| formula | space group | theory | remark | result |
|---|---|---|---|---|
| MgNa<sub>2</sub>Se<sub>6</sub>Zr<sub>2</sub> | C2/m, #12 | HSE06 | - | calculated E<sub>g</sub>^dir 2.20 eV; calculated fundamental gap including spin–orbit effects 1.56 eV; calculated minimum vertical band gap in the presence of SOC 2.16 eV |
| Ag<sub>2</sub>AlCuSc<sub>4</sub> | R-3m, #166 | r2SCAN | - | cell volume per atom 19 Å^3/atom |
| amorphous 56.5SiO<sub>2</sub>-30.5SrO-13Al<sub>2</sub>O<sub>3</sub> (mol%) | - | r2SCAN+rVV10 | a learned potential made the glass | material density 3.17 g/cm^3 |
| Ag<sub>2</sub>NdS<sub>3</sub>Tl | Pnma, #62 | r2SCAN | - | average partial charge on thallium by Bader partitioning 0.61 e; average partial charge on silver by Bader partitioning 0.36 e; average partial charge on neodymium by Bader partitioning 1.95 e; average partial charge on sulfur by Bader partitioning -1.09 e |
| clathrate-I Au<sub>3</sub>Ba<sub>4</sub>Ge<sub>20</sub> | - | r2SCAN+rVV10, corrected for spin-orbit coupling | - | ΔE<sub>f</sub> -0.4 eV atom⁻¹ |
| Pmmn Ag3Sn(100) on R-3m Ba3Nb2O8(0001) | - | r2SCAN+rVV10 | - | minimum interfacial distance 2.16 Å; dipole-induced potential shift at the interface 2.49 eV |
| C11H12OS2 | P-1 | r2SCAN+rVV10 | - | energy above the convex hull 140 meV per atom; cohesive energy (E<sub>coh</sub>) 4.79 eV atom⁻¹; D<sub>calc</sub> 1.41 g/cm^3 |
| Ba4Pt3Cu | Pmm2 | r2SCAN | - | electronic density of states at the Fermi level N(E<sub>F</sub>) 0.32 per eV per atom |
| CoO<sub>2</sub>Rb | I-42d, #122 | HSE06 | - | calculated E<sub>g</sub>^dir 2.81 eV |
| amorphous As<sub>38</sub>Si<sub>29</sub>Se<sub>33</sub> | - | r2SCAN+rVV10 | a learned potential made the glass | material density 3.800 g/cm^3; elastic modulus (E) 25.928 GPa; average coordination number 2.953; average nearest-neighbor bond length 2.378 Å; E<sub>form</sub> -0.137 eV atom⁻¹ |
| BiCGaY<sub>4</sub> | Cmcm, #63 | r2SCAN | - | DOS at E<sub>F</sub> with SOC 0.12 per eV per atom |
| half-Heusler AsIrZr | - | rSCAN | - | calculated direct band gap 0.680 eV |